Simulation summary

[rev-vdW-DF2] BaPbO₂ (space group No. 9): unit cell volume = 321.8 Å³, number of atoms in the cell = 16
[r2SCAN+rVV10] Cd₅Te₄Se (space group No. 82): unit cell volume = 664.8 Å³, number of formula units Z = 2
[PET-OMAD-S (machine-learned potential)] In₃PAs₂ (space group No. 156): unit cell volume = 163.7 Å³, number of atoms in the cell = 6, volume per atom = 27.28 Å³
[r2SCAN+rVV10] Lu3H2O3F (space group P3m1): unit cell volume (9 atoms) = 104.1 Å³
[r2SCAN+rVV10] CaBiBS₄ (space group No. 12): unit cell volume (28 atoms) = 645.4 Å³, volume per atom = 23.05 Å³
[SevenNet-0 (machine-learned potential)] La₃As₂Te (space group No. 71): unit cell volume (12 atoms) = 372.2 Å³, volume per atom = 31.02 Å³
[DFT (r2SCAN)] NaSrSb (space group F-43m): unit cell volume = 445.3 Å³, number of atoms in the cell = 12
[MACE-MPA-0 (machine-learned potential)] Y₆IrO₁₂ (space group No. 148): unit cell volume (hexagonal axes) = 790.8 Å³, number of formula units Z = 3
[DFT (r2SCAN)] SrAl₂O₄ (space group No. 62): unit cell volume = 284.3 Å³, number of atoms in the cell = 28, volume per atom = 10.15 Å³
[BEEF-vdW] In₂S (space group No. 164): unit cell volume = 88.48 Å³, number of atoms in the cell = 3, volume per atom = 29.49 Å³
[PET-OMat-S (machine-learned potential)] HfTiC (space group No. 160): unit cell volume (hexagonal axes) = 133.6 Å³, number of atoms in the cell = 9
[DFT (r2SCAN)] Cd₃SiAs₂S₂ (space group No. 115): unit cell volume = 792.3 Å³, number of formula units Z = 4
[DFT (r2SCAN)] Zr₃Si₂ (space group No. 127): unit cell volume (10 atoms) = 187.1 Å³
[PET-MAD-S 1.6+D3(BJ) (machine-learned potential)] Ca₃PBrCl₂ (space group No. 123): unit cell volume (Z = 1) = 186.5 Å³
[DFT (PBE)] hcp Al (space group P63/mmc): unit cell volume (2 atoms) = 33.29 Å³
[r2SCANh] RbLiCd₃S₄ (space group No. 8): unit cell volume = 445.9 Å³, number of formula units Z = 2, volume per atom = 24.77 Å³
[SevenNet-0 (machine-learned potential)] Sr₃MgO (space group No. 221): unit cell volume = 147.3 Å³, number of formula units Z = 1
[r2SCAN0] α-CuSCN: unit cell volume = 529.6 Å³, number of atoms in the cell = 32
[DFT (PBEsol)] Mn4AuC2As (space group P-6m2): unit cell volume = 89.47 Å³, number of atoms in the cell = 8, volume per atom = 11.18 Å³
[DFT (PBEsol)] Ba₂As (space group No. 225): unit cell volume = 460.3 Å³, number of formula units Z = 4, volume per atom = 38.36 Å³
[r2SCAN+U] double perovskite Ca₂MnWO₆: unit cell volume (Z = 2) = 240.8 Å³
[optB88-vdW] TiGeSi (space group No. 43): unit cell volume (24 atoms) = 372.6 Å³
[DFT (PBEsol)] HfCoIr₂Si₄ (space group No. 6): unit cell volume (8 atoms) = 113.7 Å³, volume per atom = 14.22 Å³
[PET-OMat-S (machine-learned potential)] MnFePd₂Ni₄ (space group No. 123): unit cell volume = 99.60 Å³, number of atoms in the cell = 8
[MACE-MPA-0 (machine-learned potential)] Pb₂CGe (space group No. 31): unit cell volume (Z = 2) = 195.6 Å³
[PET-OMat-S (machine-learned potential)] WPtRu (space group P4/nmm): unit cell volume = 91.16 Å³, number of formula units Z = 2, volume per atom = 15.19 Å³
[DFT (r2SCAN)] Mg₂NiCu₄Zn (space group No. 123): unit cell volume (Z = 1) = 104.1 Å³
[r2SCAN+rVV10] Y₂MoO₇ (space group No. 18): unit cell volume = 1057 Å³, number of formula units Z = 8
[DFT (PBEsol)] Hf6PtSn (space group P-3): unit cell volume (24 atoms) = 477.1 Å³, volume per atom = 19.88 Å³
[r2SCAN+rVV10] CaHgCl4 (space group P2/c): unit cell volume (Z = 2) = 321.7 Å³
[DFT (r2SCAN)] KZrS₂ (space group No. 166): unit cell volume (hexagonal axes, 12 atoms) = 269.8 Å³
[DFT (r2SCAN)] TiSnO₃ (space group No. 87): unit cell volume (40 atoms) = 575.6 Å³